First-principles data

trigonal Ca3Mg2Cu2As4 in P-3m1, no. 164 by SevenNet-l3i5 (machine-learned potential) -> cell volume 237.3 Å³, number of atoms in the cell 11
tetragonal Ti2NbBi in P4/mmm, no. 123 by r2SCAN meta-GGA -> cell volume (4 atoms) 74.52 Å³
W2Sn2S7Se in Cm by PBE+D3(BJ) -> cell volume 496.6 Å³, number of atoms in the cell 24
FeAlSi in C2/m by DFT (PBEsol) -> cell volume 161.4 Å³, number of formula units Z 4
rhombohedral Pr2ZnGeO6 in R-3, no. 148 by r2SCAN meta-GGA -> cell volume (hexagonal axes) 351.9 Å³, number of atoms in the cell 30
orthorhombic TiTaSi4 in Amm2, no. 38 by DFT (PBEsol) -> cell volume (12 atoms) 170.9 Å³
tetragonal ScHfZn4 in P4/mmm, no. 123 by SOGGA -> cell volume 96.65 Å³, number of atoms in the cell 6
tetragonal Sm2Au9Al14 in I4/mmm, no. 139 by r2SCAN meta-GGA -> cell volume 942.0 Å³, number of atoms in the cell 50, volume per atom 18.84 Å³
tetragonal Ga3NAs2 in I-4m2, no. 119 by PET-OMat-S+D3(BJ) (machine-learned potential) -> cell volume (12 atoms) 222.3 Å³, volume per atom 18.52 Å³
orthorhombic HfZr2Nb2N5 in Immm, no. 71 by DFT (PBEsol) -> cell volume (20 atoms) 223.4 Å³
tetragonal ZrO2 by r²SCAN+rVV10 -> cell volume 67.20 Å³, number of atoms in the cell 6
Zr3TiN2 in Amm2 by DFT (PBE) -> cell volume 183.1 Å³, number of formula units Z 2
trigonal HgB2S2 in P-3m1, no. 164 by r2SCAN meta-GGA -> cell volume (Z = 1) 84.20 Å³
tetragonal Li2B4O7 in I4_1cd, no. 110 by r2SCAN meta-GGA -> cell volume 933.9 Å³, number of formula units Z 8, volume per atom 8.980 Å³
cubic Pt in Fm-3m, no. 225 by DFT (PBEsol) -> cell volume 60.06 Å³, number of atoms in the cell 4
In5GaAl2O12 in P1 by r2SCAN meta-GGA -> cell volume 229.0 Å³, number of formula units Z 1
triclinic Co2FeVO6 in P-1, no. 2 by PBE+U -> cell volume (Z = 2) 200.6 Å³
tetragonal Y2AsP in P4/mmm, no. 123 by DFT (PBEsol) -> cell volume 91.51 Å³, number of formula units Z 1
triclinic ordered Sr3Al2As2.5P1.5 in P1, no. 1 by MACE-MPA-0 (machine-learned potential) -> cell volume (18 atoms) 474.9 Å³
triclinic B4O5S in P1, no. 1 by r²SCAN+D4 -> cell volume (10 atoms) 126.9 Å³
pyrite-type MnSe2 by HSEsol -> cell volume (Z = 4) 258.1 Å³, volume per atom 21.51 Å³
monoclinic InAlTe3 in P2_1/c, no. 14 by r²SCAN+rVV10 -> cell volume 677.4 Å³, number of formula units Z 4, volume per atom 33.87 Å³
tetragonal Ba2SeH2 in I4/mmm, no. 139 by r²SCAN+D3(BJ) -> cell volume 239.0 Å³, number of atoms in the cell 10
monoclinic Cs3Mo2O8 in C2/m, no. 12 by r²SCAN+U -> cell volume 555.1 Å³, number of atoms in the cell 26, volume per atom 21.35 Å³
Co4Pd12S7 in I-43m by r2SCAN meta-GGA -> cell volume (46 atoms) 695.5 Å³, volume per atom 15.12 Å³
triclinic Pb2VO2F5 in P-1, no. 2 by r2SCAN meta-GGA -> cell volume 288.6 Å³, number of atoms in the cell 20
La2PdIrMg4 in Amm2 by DFT (PBEsol) -> cell volume 362.6 Å³, number of formula units Z 2
monoclinic ordered InP0.5Sb0.5 in C2/m, no. 12 by HSE06 hybrid DFT -> cell volume (8 atoms) 193.4 Å³, volume per atom 24.18 Å³
cubic La2FeTiS6 in Fm-3m, no. 225 by DFT (PBEsol) -> cell volume (Z = 4) 748.9 Å³
hexagonal Re6RuOs in P-6m2, no. 187 by r2SCAN meta-GGA -> cell volume 115.7 Å³, number of formula units Z 1, volume per atom 14.46 Å³
triclinic Ta2NbWSe8 in P-1, no. 2 by DFT (PBEsol) -> cell volume 248.9 Å³, number of formula units Z 1
orthorhombic ordered Cs0.5K0.5PbBr3 in Amm2, no. 38 by PET-MAD-S 1.6 (machine-learned potential) -> cell volume (20 atoms) 793.8 Å³, volume per atom 39.69 Å³